Simulation summary

r2SCAN predicts that CaMg3Se4 [Cm] (-1.2% uniaxial strain along [010]) has a lowest zone-center optical phonon frequency (negative if imaginary) of 40.88 1/cm, an ε∞ (isotropic average) of 4.143 and a long-wavelength index of refraction (isotropic average) of 2.035.
HSE06 predicts that orthorhombic CsCoScTe3 [Cmcm] has a calculated minimum vertical gap between the valence and conduction bands of 1.68 eV and a calculated E_gap with SO coupling of 1.58 eV.
r2SCAN gives SrPd2P2 [I4/mmm] a F_vib(50 K) of 30 meV/atom, a F_vib(100 K) of 25 meV/atom, a F_vib(200 K) of 4 meV/atom, a F_vib(298 K) of -28 meV/atom, a F_vib(600 K) of -169 meV/atom and a F_vib(1000 K) of -416 meV/atom.
r2SCAN gives orthorhombic Sr2In3 [Fdd2] a density of electronic states at εF of 0.44 per eV per atom.
r2SCAN+rVV10 with HSE06 band edges predicts that Cu(111) on Hf-ended SrHfO3(101) (orthorhombic perovskite structure) has a ΦBn of 2.77 eV.
GW (G₀W₀@r2SCAN) gives hexagonal GaBN2 [P-6m2] (under 2 GPa pressure) a calculated bandgap energy of 2.60 eV.
r2SCAN+U shifted to the HSE06 gap predicts that UVO5 [Pbcm] has a calculated E_onset − Eg of 0.73 eV, a direct absorption onset at α = 10 μm⁻¹ of 3.50 eV, a coefficient of direct absorption for 589 nm light of 0.00 per μm and a limiting efficiency of a 0.5-micrometre-thick solar cell based on the direct absorption spectrum of 4.7 %.
r2SCAN predicts that double perovskite Ba2ScNbO6 has a maximum zone-center phonon frequency without the nonanalytic correction of 794 1/cm, an absolute Raman efficiency of the dominant line in the 120–400 cm⁻¹ window of 0.0 10⁻⁹ per cm and steradian and a total Raman scattering efficiency in the 120–400 cm⁻¹ range (excluding LO modes) of 0.0 10⁻⁹ per cm and steradian.